crystal, symmetry, system, functional, remark, result
HfTaN, Cmmm, -, r2SCAN+SOC, -, density of states N(E) averaged over approximately EF ± 0.2 eV 0.477 states/eV per atom
Al1 In2 Zr1, #139, constrained to the ZrIn2Ga lattice, TPSS, -, density of states N(E) averaged over approximately EF ± 0.2 eV 0.324 states/eV per atom; avg. Fermi velocity vF 6.598 10⁵ m/s
Mn1 Ni1 Se2, #115, -, SCAN+rVV10, doubtful: it relaxed to a cell whose proportions differ from the given one's by over 8%, density of states N(E) averaged over approximately EF ± 0.2 eV 0.546 states/eV per atom; avg. Fermi velocity vF 3.248 10⁵ m/s; spin polarisation in the vicinity of the Fermi level 100 %; maximum atom-resolved spin moment 3.865 Bohr magnetons
Ca1 Mn1 O2, #123, -, optB88-vdW, not the ground state, density of states N(E) averaged over approximately EF ± 0.2 eV 0.334 states/eV per atom; avg. Fermi velocity vF 2.805 10⁵ m/s; spin polarisation in the vicinity of the Fermi level -43.40 %; maximum atom-resolved spin moment 3.129 Bohr magnetons